Calculated properties

[DFT-r2SCAN] YOF [Fddd]: electron effective mass m* = 0.58 m0
[DFT-r2SCAN] orthorhombic PtGeS [Pca2_1]: max. phonon frequency = 369 1/cm, mean vibrational frequency = 222 1/cm, Debye temperature from the mean lattice vibrational frequency = 425 K, largest phonon DOS gap = 17 1/cm, zero-point energy = 41.2 meV per atom, gravimetric heat capacity at constant volume (298 K) = 0.224 kJ/(kg K)
[r2SCAN+rVV10] trigonal Ga2HfBr6 [P-31m]: exfoliation energy (E_exf) = 9.6 meV/Å², exfoliation energy E_exf = 50 meV per atom, exfoliation energy relative to a lower-energy bulk stacking = 10.8 meV/Å²
[HSE06 with spin–orbit coupling] InAs/GaSb on InP0.875Sb0.125(001): conduction band offset E_c(GaSb) − E_c(InAs) = 1.034 eV, valence band offset E_v(InAs) − E_v(GaSb) = -0.654 eV, calculated band gap of InAs = 0.317 eV, calculated band gap of GaSb = 0.698 eV; vs measured: the interface of GaSb with InAs: conduction band offset 0.88 eV (in size), valence band offset 0.51 eV (GaSb's edge is the higher, (001) face)
[r2SCAN+rVV10] tetragonal RbKGeBr4 [I4mm]: calculated minimum direct band gap = 1.18 eV
[DFT-r2SCAN] orthorhombic La2IrAgGe4 [Amm2]: DOS at E_F with SOC = 0.32 per eV per atom
[DFT-HSE06] Fe3Pd4Ni [I4/mmm]: mean density of states in a window of roughly ±0.4 eV centred on E_F = 0.341 states/eV per atom, spin polarization around the Fermi energy = -43.40 %, largest atomic spin magnetic moment = 3.649 Bohr magnetons
[DFT-r2SCAN] orthorhombic La3Pd3Zn [Cmcm]: plasma frequency ω_p = 2.81 eV, rms band velocity at the Fermi level = 3.16 ×10⁵ m/s, product of electrical resistivity ρ and carrier mean free path λ = 21.7 ×10⁻¹⁶ Ω m², minimum plasma frequency = 2.21 eV, largest principal plasma frequency = 3.67 eV, product of bulk resistivity and mean free path (ρ_0λ) along the optimal axis = 13.9 ×10⁻¹⁶ Ω m²
[r2SCAN with HSE06 band edges] Lu3B5O12 [Pmna], B vacancy, site 8i at 0.2 0.47 0.85, in the growth that favours it most (remark: further charges may be stable): defect formation energy at the valence band maximum (q = +3) = 3.39 eV, defect formation energy at the valence band maximum (q = +2) = 3.29 eV, defect formation energy at the valence band maximum (q = +1) = 3.82 eV, defect formation energy at the valence band maximum (q = 0) = 5.32 eV, defect formation energy at the valence band maximum (q = -1) = 6.68 eV, defect formation energy at the valence band maximum (q = -2) = 8.75 eV
[r2SCAN with spin–orbit coupling] orthorhombic FeCoNiPt [Pmmm]: Co orbital magnetic moment (spin quantization axis along c) = 0.078 Bohr magnetons, Pt orbital magnetic moment (spin quantization axis along c) = 0.081 Bohr magnetons
[DFT-r2SCAN] Pd8CuAg2 [C2/m]: maximum ρλ over the transport axes = 14.3 ×10⁻¹⁶ Ω m², transport spin polarization P_t = 27 %
[r2SCAN shifted to the HSE06 gap] monoclinic Li2ZnGeS4 [Pc]: long-wavelength refractive index = 2.15, optical dielectric constant = 4.63, index of refraction at 589 nm = 2.23, long-wavelength birefringence = 0.020, optical birefringence at 589 nm = 0.024, V-number = 21
[DFT-r2SCAN] RbK2AgO2 [I4/mmm]: volume per atom = 23.1 Å³ per atom
[r2SCAN+rVV10] H4B2O4 [P21/c]: 1s-projected electron count per H site in the occupied bands = 0.4, centre of gravity of the occupied H 1s states with respect to the top of the valence band = -6.90 eV, 2p-projected electron count per B site in the occupied bands = 1.4, centre of gravity of the occupied B 2p states with respect to the top of the valence band = -3.57 eV, 2p-projected electron count per O site in the occupied bands = 4.9, centre of gravity of the occupied O 2p states with respect to the top of the valence band = -3.71 eV
[DFT-r2SCAN] Co2Pt4CuAl [Cm]: ΔE_f = -0.27 eV/atom
[r2SCAN+D3(BJ)-ATM] cubic Fr2LuAgBr6 [Fm-3m], +0.75% strain applied along the [110] axis: lowest optical phonon frequency at Γ (imaginary shown as negative) = 23.39 1/cm, relative permittivity ε_r (electronic contribution, averaged over directions) = 3.471, direction-averaged n(0) = 1.863
[r2SCAN shifted to the HSE06 gap] trigonal SrGeTeO6 [P312]: direct absorption onset at α = 1 μm⁻¹ = 5.51 eV, calculated absorption threshold measured from the band-gap energy = 0.38 eV, direct absorption onset at α = 10 μm⁻¹ = 5.96 eV, direct contribution to the absorption coefficient at 589 nm = 0.00 per μm, maximum theoretical PV efficiency for a 0.5-micrometer-thick absorber (direct absorption only) = 0.0 %
[r2SCAN+rVV10] trigonal ordered Rb0.5K1.5NaBi [P3m1]: energy separation between the two highest valence bands = 0.00 eV
[PBEsol with spin–orbit coupling] fcc Ir [Fm-3m]: ρ(300 K) = 5.0 μΩ-cm; vs measured: resistivity 5.3 μΩ cm (298 K, near room temperature)
[DFT-r2SCAN] tetragonal Ti5Fe3 [P4/mmm]: volume magnetization μ_0M = 0.043 T, spin polarization of the density of states at the Fermi level = -9 %
[DFT-r2SCAN] monoclinic Li5Zn2Ni3In5O15 [C2]: rigidity modulus = 75 GPa, E = 191 GPa
[r2SCAN+rVV10] Cs2KNpCl6 [R-3m]: calculated E_gap = 1.85 eV
[DFT-r2SCAN] hexagonal HfNb3S6 [P6_322]: maximum ρλ over the transport axes = 101 ×10⁻¹⁶ Ω m², transport spin polarization P_t = 28 %
[DFT-r2SCAN] hexagonal W7C3 [P6_3]: magnetic moment per atom = 0.00 μB/atom